strontium cobalt vanadium oxide (SrCo2V2O8) in #110 / r2SCAN+U / Sr RMS displacement per axis at 298 K 0.108 Å / Co RMS displacement per axis at 298 K 0.077 Å / V RMS displacement per axis at 298 K 0.071 Å / O RMS displacement per axis at 298 K 0.095 Å
Y3HfN4 in Cmmm / DFT-r2SCAN / Y RMS displacement per axis at 298 K 0.054 Å / Hf RMS displacement per axis at 298 K 0.057 Å / N RMS displacement per axis at 298 K 0.066 Å